Simulation summary

KAgN2O6 (C2/c) was studied in r2SCAN meta-GGA, where its hole effective mass along a direction 17° from [101] equals 9.6 m_0, its hole mass along the b-axis equals 18 m_0 and its hole effective mass along a direction 3° from [10−1] equals 49 m_0.
Tl4LiNa3Br8 (R-3m) was studied in r2SCAN+rVV10, where its hole effective mass in the ab plane equals 1.5 m_0 and its hole effective mass along c equals 0.34 m_0.
W2ScAgO8 (C2/c) was studied in r2SCAN meta-GGA, where its hole eff. mass (4° from a) equals 3.1 m_0, its effective mass of holes at 4° to the ab-plane normal equals 5.4 m_0 and its hole mass along the b-axis equals 11 m_0.
Within r2SCAN+rVV10, C16H13NO3S (P-1) is found to have a hole effective mass along a direction 6° from [1−11] of 2.6 m_0, a hole effective mass along a direction 20° from [1−1−1] of 4.9 m_0 and a hole effective mass along a direction 17° from [110] of 9.5 m_0.
GaK5O4 (Pmmn) was studied in r2SCAN meta-GGA, where its effective mass of holes in the a direction equals 8.3 m_0, its hole effective mass along c equals 9.9 m_0 and its hole mass along the b-axis equals 17 m_0.
Within r2SCAN meta-GGA, CoLi2GeS4 (Pc) is found to have a hole effective mass along a direction 20° from [101] of 6.3 m_0, a hole mass along the b-axis of 6.4 m_0 and a hole effective mass along a direction 12° from [10−1] of 9.9 m_0.
Within r2SCAN+rVV10, GdSeBr (Pmmn) is found to have a hole mass along the b-axis of 0.26 m_0 and an effective mass of holes in the a direction of 1.1 m_0.
Within r2SCAN+rVV10, Cu2TlBr3 (Cmcm) is found to have a hole effective mass along c of 1.5 m_0, an effective mass of holes in the a direction of 3.6 m_0 and a hole mass along the b-axis of 7.3 m_0.
C14H24Ag2F4O4S4 (P-1) was studied in r2SCAN+rVV10, where its hole eff. mass (7° from a) equals 2.3 m_0, its hole effective mass at 11° from the b axis equals 4.4 m_0 and its hole effective mass mh* normal to the (001) plane equals 23 m_0.
SbO5S (P-1) was studied in r2SCAN meta-GGA, where its hole effective mass along a direction 11° from [110] equals 0.73 m_0, its effective mass of holes at 11° to the ab-plane normal equals 1.5 m_0 and its hole effective mass along a direction 15° from [1−10] equals 5.2 m_0.
NbCeO4 (C2/c) was studied in r2SCAN+U, where its valence-band hole effective mass at an angle of 5° to the reciprocal axis a* equals 17 m_0, its hole mass along the b-axis equals 24 m_0 and its m* of holes at 5° from the c-axis equals 38 m_0.
Within r2SCAN+rVV10, SnSb4Se7 (P21/m) is found to have a valence-band hole effective mass at an angle of 12° to the reciprocal axis a* of 0.29 m_0, a hole mass along the b-axis of 0.37 m_0 and a m* of holes at 12° from the c-axis of 0.77 m_0.
Within r2SCAN meta-GGA, Mn2Ag2GeS6 (C2/m) is found to have a hole eff. mass (13° from a) of 0.76 m_0, a hole mass along the b-axis of 0.86 m_0 and an effective mass of holes at 13° to the ab-plane normal of 2.0 m_0.
CsNaSiS3 (P-1) was studied in r2SCAN+rVV10, where its hole effective mass along a direction 6° from [11−1] equals 2.0 m_0, its hole effective mass along a direction 20° from [1−1−1] equals 3.5 m_0 and its hole effective mass along a direction 18° from [101] equals 11 m_0.
Within r2SCAN meta-GGA, UAlNaO5 (C2/c) is found to have a m* of holes at 16° from the c-axis of 2.7 m_0, a hole mass along the b-axis of 4.0 m_0 and a valence-band hole effective mass at an angle of 16° to the reciprocal axis a* of 7.1 m_0.
Within r2SCAN meta-GGA, Cd2RuC6N6 (P-31m) is found to have a hole effective mass in the ab plane of 2.1 m_0 and a hole effective mass along c of 1.4 m_0.